{"formula": "Cd2GeSiP4", "sg": "I-4, #82", "case": "Al dopant on a Ge site (Al_Ge)", "xc": "HSE", "remark": "further charges may be stable", "transition level above valence band (+1/-1) [eV]": 0.08, "transition level below conduction band (+1/-1) [eV]": 2.01}
{"formula": "Ruddlesden-Popper Sr2ZrO4", "sg": "I4/mmm", "case": "electrons", "xc": "r²SCAN+SOC", "Seebeck coefficient at 900 K (doping 1e+18 per cm³) [μV/K]": -623, "Seebeck coefficient at 900 K (doping 1e+19 per cm³) [μV/K]": -425, "Seebeck coefficient at 900 K (doping 1e+20 per cm³) [μV/K]": -227, "Seebeck coefficient at 900 K (doping 1e+21 per cm³) [μV/K]": -55}
{"formula": "SrGa2As2O7", "sg": "R32, #155", "case": "electron trapped by its own lattice distortion", "xc": "r²SCAN", "remark": "The perfect crystal gains by a distortion that a defect or a carrier set off in another calculation, so it is probably unstable at 0 K, and these numbers are for the undistorted form", "trapping energy [eV]": 0.95, "level below conduction band [eV]": 2.90, "distortion energy [eV]": 1.95, "hopping barrier [eV]": 0.27}
{"formula": "Li3GdI2Br4", "sg": "C2", "xc": "r²SCAN+rVV10", "effective density of valence states at 300 K [per cm³]": 2.9e+19, "distance to the next valence band of its spin [eV]": 0.33, "distance to the valence top of the other spin [eV]": 0.04}